Within r²SCAN+rVV10, cubic GeTe(100)/pyrite-type PtAs2(100) is found to have a work of separation of 1.51 J m-2, a minimum atom–atom distance between film and substrate of 2.56 Å and an interfacial dipole of -0.435 eV. Within r²SCAN with HSE06 band edges, Li on Ca's site in Ca2Mg(PO4)2·2H2O (space group P-1) (remark: further charges may be stable) is found to have an unpaired-spin count for q = 0 of 1 and an unpaired-spin count for q = -1 of 0.00. LiNaO (space group P4/nmm, tetragonal) was studied in r²SCAN, where its average QTAIM atomic volume of Na equals 8.4 Å3, its average QTAIM atomic volume of Li equals 2.8 Å3 and its average QTAIM atomic volume of O equals 18.6 Å3. In2SiO5 (space group Pnnm, orthorhombic) was studied in r²SCAN, where its cell volume per atom equals 14.3 Å³/atom.